First-principles data

SevenNet-0 (machine-learned potential) predicts that ZrTiN2 [Cm] has a cell volume (32 atoms) of 352.7 Å³ and a volume per atom of 11.02 Å³.
hybrid DFT (HSE06) predicts that hexagonal YCuPb [P6<sub>3</sub>/mmc] has a cell volume (Z = 2) of 136.6 Å³.
PET-OMat-S (machine-learned potential) predicts that orthorhombic CuAgAl [Pmmm] has a cell volume of 54.80 Å³, a number of formula units Z of 1 and a volume per atom of 18.27 Å³.
optB88-vdW gives PtGeSi [Imm2] a cell volume (Z = 2) of 105.2 Å³.
DFT (r2SCAN) gives orthorhombic cesium triborate [P2<sub>1</sub>2<sub>1</sub>2<sub>1</sub>] a cell volume of 506.2 Å³ and a number of atoms in the cell of 36.
r2SCAN-L predicts that cubic PtCd<sub>2</sub> [Fm-3m] has a cell volume of 267.8 Å³ and a number of atoms in the cell of 12.
DFT (r2SCAN) gives monoclinic Y<sub>4</sub>GaTeS<sub>2</sub> [P2/m] a cell volume of 195.2 Å³, a number of atoms in the cell of 8 and a volume per atom of 24.40 Å³.
SevenNet-0 (machine-learned potential) gives trigonal Zn<sub>2</sub>HgSeTe<sub>2</sub> [P3m1] a cell volume of 179.0 Å³ and a number of atoms in the cell of 6.
EAM (force field) gives monoclinic elemental silver [C2/m] a cell volume (2 atoms) of 34.20 Å³ and a volume per atom of 17.10 Å³.
DFT (r2SCAN) predicts that orthorhombic HfCo<sub>5</sub>B<sub>2</sub> [Immm] has a cell volume (16 atoms) of 167.5 Å³.
vdW-DF2 gives hexagonal germanium carbide [P6<sub>3</sub>/mmc] a cell volume of 74.31 Å³ and a number of atoms in the cell of 4.
r2SCAN+rVV10 predicts that Cs2RbAs2Cl9 [P-3m1] has a cell volume (Z = 1) of 405.0 Å³.
r2SCAN+rVV10 predicts that orthorhombic HgNbS<sub>2</sub> [Pmc2<sub>1</sub>] has a cell volume of 171.4 Å³ and a number of formula units Z of 2.
DFT-PBE predicts that orthorhombic Rb<sub>2</sub>PtAs<sub>2</sub> [Cmcm] has a cell volume (20 atoms) of 642.4 Å³.
DFT-PBE predicts that rhombohedral Sc<sub>8</sub>AlInN<sub>10</sub> [R-3m] has a cell volume (hexagonal axes) of 683.7 Å³ and a number of formula units Z of 3.
r2SCAN+rVV10 predicts that MoFeCoGe [F-43m] has a cell volume (16 atoms) of 198.8 Å³.
r2SCAN+rVV10 gives Hf2WVO8 [Cmmm] a cell volume of 282.8 Å³, a number of atoms in the cell of 24 and a volume per atom of 11.78 Å³.
r2SCAN+SOC predicts that cubic Nb<sub>3</sub>Au [Pm-3n] has a cell volume (Z = 2) of 141.6 Å³ and a volume per atom of 17.70 Å³.
r2SCAN+U gives rhombohedral Sr<sub>4</sub>MnRe<sub>2</sub>O<sub>12</sub> [R-3m] a cell volume (hexagonal axes, 57 atoms) of 726.8 Å³.
DFT (r2SCAN) predicts that hexagonal RbY<sub>2</sub>TlSe<sub>4</sub> [P-6m2] has a cell volume (Z = 1) of 239.2 Å³ and a volume per atom of 29.90 Å³.
DFT (r2SCAN) gives orthorhombic Nb<sub>3</sub>W<sub>3</sub>Mo<sub>2</sub> [Immm] a cell volume of 263.6 Å³ and a number of atoms in the cell of 16.
HSE12 predicts that Mo2Ru [P-3m1] has a cell volume of 88.38 Å³, a number of formula units Z of 2 and a volume per atom of 14.73 Å³.
DFT (r2SCAN) gives YZnPO [P63mc] a cell volume (16 atoms) of 264.5 Å³.
DFT (r2SCAN) gives AlSi2C2N [Pmn21] a cell volume of 124.4 Å³, a number of formula units Z of 2 and a volume per atom of 10.37 Å³.
DFT (LDA) gives orthorhombic Cl<sub>3</sub>F [Cmc2<sub>1</sub>] a cell volume (Z = 4) of 309.6 Å³.
PET-OMat-S (machine-learned potential) gives hcp cobalt a cell volume (2 atoms) of 21.58 Å³ and a volume per atom of 10.79 Å³.
WC predicts that molybdenum has a cell volume of 30.82 Å³ and a number of atoms in the cell of 2.
PET-OMat-S (machine-learned potential) gives monoclinic HfMnAu<sub>4</sub> [C2/m] a cell volume of 213.9 Å³ and a number of formula units Z of 2.
r2SCAN+SOC predicts that cubic TaNb<sub>6</sub>Au [Pm-3] has a cell volume (Z = 1) of 144.4 Å³.
DFT (r2SCAN) predicts that triclinic K<sub>2</sub>Tl(HF<sub>2</sub>)F<sub>4</sub> [P-1] has a cell volume (Z = 1) of 149.2 Å³ and a volume per atom of 14.92 Å³.
DFT (r2SCAN) predicts that orthorhombic RaAg<sub>2</sub>SiSe<sub>4</sub> [I222] has a cell volume of 439.5 Å³ and a number of formula units Z of 2.
DFT-PBEsol gives rhombohedral LaNiO<sub>3</sub> a cell volume (hexagonal axes) of 328.1 Å³ and a number of formula units Z of 6.